First-principles data

formula; space group; theory; temperature coefficient of the valence band edge at 300 K (fixed lattice) [meV/K]; zero-point renormalization of the valence band maximum at fixed lattice parameters [meV]; valence band edge shift at 300 K (fixed lattice) [meV]
SnS2; Fd-3m; r2SCAN meta-GGA; 0.40; 84; 164